tetragonal ScCu5Sn2 intermetallic (P4/mmm) by r2SCAN -> electronic density of states at the Fermi level N(EF) 0.32 per eV per atom
HgCN2 (P21/c), -1.5% biaxial strain in the (001) plane, other dimensions held by r2SCAN+rVV10 -> calculated smallest direct gap 2.267 eV
rhombohedral platinum selenide (Pt6Se) (R-3m) by r2SCAN -> volume per atom 16 A^3/atom
orthorhombic barium aluminum arsenide (Ba3Al2As4) (Pnma) by r2SCAN+rVV10 -> calculated minimum direct band gap 1.43 eV
glassy Al2O3-Na2O-SiO2 (23.6 mol% Na2O and 18.2 mol% SiO2, balance Al2O3) by r2SCAN+rVV10 (remark: a learned potential made the glass) -> amorphous limit of thermal conductivity (Cahill–Pohl) at 300 K 1.2 W/m·K, high-temperature limit of the Cahill-Pohl minimum thermal conductivity 1.5 W/m·K, longitudinal wave velocity 6.55 km/s, vT 3.70 km/s
tetragonal lutetium palladium antimonide (Lu5Pd2Sb) (I4/mcm) by r2SCAN -> Lu 5d projected DOS at the Fermi level (states/eV per Lu atom) 0.52, Lu 4f projected DOS at the Fermi level (states/eV per Lu atom) 0.001, Pd 4d projected DOS at the Fermi level (states/eV per Pd atom) 0.089, Sb 5s projected DOS at the Fermi level (states/eV per Sb atom) 0.017, Sb 5p projected DOS at the Fermi level (states/eV per Sb atom) 0.093
trigonal ytterbium manganese arsenide (YbMn2As2) (P-3m1) by r2SCAN -> Vzz(Mn) -1.25 ×10²¹ V/m², asymmetry parameter of the electric field gradient at Mn 0.00, absolute value of eQV_zz/h at the manganese nucleus 9.94 MHz, frequency of the uppermost Mn NQR line 2.98 MHz, Vzz(As) -0.33 ×10²¹ V/m², asymmetry parameter of the electric field gradient at As 0.00
AgTaWO6 (R3) by r2SCAN -> C15 11.2 GPa